According to PBE, Ca2MnSi3 [No. 191] has a conventional cell volume of 314.9 Å³ and a number of atoms in the cell of 12.
According to HSE06, W5Si3-type pentavanadium trisilicide has a cell volume (Z = 4) of 404.2 Å³.
At the HSE06 level, La3GeS2 [No. 71] shows a unit cell volume (12 atoms) of 326.4 Å³.
At the r2SCAN level, Na2Bi2Al2O7 [No. 147] shows a unit cell volume of 197.2 Å³ and a number of atoms in the cell of 13.
According to MACE-MPA-0 (machine-learned potential), La6As2SbP3 [No. 12] has a unit cell volume of 708.9 Å³, a number of atoms in the cell of 24 and a volume per atom of 29.54 Å³.
According to r2SCAN, BaMo2N4 [No. 97] has a volume of the unit cell (14 atoms) of 265.6 Å³.
At the r2SCAN level, ZrRhZn [No. 189] shows a cell volume V (9 atoms) of 150.3 Å³.
According to r2SCAN, Co4RuGa5 [No. 123] has a unit-cell volume of 120.9 Å³ and a number of atoms in the cell of 10.
At the r2SCAN level, W12TaMo [No. 2] shows a unit-cell volume of 224.1 Å³, a number of atoms in the cell of 14 and a volume per atom of 16.01 Å³.
At the CHGNet 0.3.0 (machine-learned potential) level, cesium peroxide [No. 71] shows a unit cell volume (8 atoms) of 218.2 Å³.
According to r2SCAN, B3Al2As5 [No. 5] has a conventional cell volume (20 atoms) of 341.5 Å³ and a volume per atom of 17.08 Å³.
At the PBEsol level, TaNbN2 [P4/mmm] shows a cell volume V of 41.98 Å³, a number of formula units Z of 1 and a volume per atom of 10.50 Å³.
According to r2SCAN+rVV10, InGeScTe3 [No. 5] has a cell volume (12 atoms) of 343.9 Å³.
At the r2SCAN level, PbCdZnSe3 [No. 156] shows a unit cell volume of 178.2 Å³ and a number of atoms in the cell of 6.
According to PBEsol, CaTiO3 [R3m] has a unit cell volume (hexagonal axes, Z = 3) of 172.2 Å³.
According to r2SCAN, CaYZnGa [No. 216] has a conventional cell volume (Z = 4) of 371.8 Å³.
According to PET-OMAD-S (machine-learned potential), Ta4N5 [No. 87] has a unit-cell volume (18 atoms) of 198.1 Å³ and a volume per atom of 11.01 Å³.
According to EAM (force field), FeCoPt2 [Pmmm] has a unit cell volume (Z = 1) of 51.38 Å³.
According to r2SCAN, CrCo4Rh4 [No. 8] has a unit-cell volume (18 atoms) of 228.5 Å³.
At the BEEF-vdW level, HgGeO3 [R-3c] shows a volume of the unit cell (hexagonal axes) of 340.0 Å³, a number of atoms in the cell of 30 and a volume per atom of 11.33 Å³.
At the PBE level, Co2Al13Pb [No. 38] shows a volume of the unit cell (32 atoms) of 529.0 Å³ and a volume per atom of 16.53 Å³.
At the SevenNet-l3i5 (machine-learned potential) level, CdGeH3F3 [No. 47] shows a unit cell volume (Z = 1) of 128.7 Å³.
According to HSE06, Ta2W6NbMo [No. 38] has a unit cell volume (20 atoms) of 325.8 Å³.
At the r2SCAN level, Y2Ir3PdSi4 [No. 115] shows a unit cell volume (10 atoms) of 167.1 Å³.
At the SCAN level, Sn2C5Si [No. 160] shows a unit-cell volume (hexagonal axes) of 299.3 Å³ and a number of atoms in the cell of 24.
According to vdW-DF2, Sr2Cu3Sn [No. 166] has a cell volume V (hexagonal axes) of 437.6 Å³, a number of atoms in the cell of 18 and a volume per atom of 24.31 Å³.
At the r2SCAN level, Mg2LaZnP3 [No. 194] shows a unit-cell volume (14 atoms) of 318.3 Å³.
According to PBEsol, Mg3ZnO4 [No. 215] has a volume of the conventional unit cell of 95.07 Å³, a number of formula units Z of 1 and a volume per atom of 11.88 Å³.
According to PBEsol, LuAl3 [No. 194] has a unit cell volume of 145.2 Å³, a number of atoms in the cell of 8 and a volume per atom of 18.15 Å³.
At the r2SCAN level, Rb3Tl3Bi2 [No. 63] shows a unit cell volume (32 atoms) of 1441 Å³.
According to r2SCAN, AlTa3N6 [No. 206] has a cell volume V (Z = 8) of 888.8 Å³ and a volume per atom of 11.11 Å³.
According to PET-MAD-S 1.6 (machine-learned potential), MoSiGe [No. 153] has a cell volume (Z = 3) of 127.0 Å³.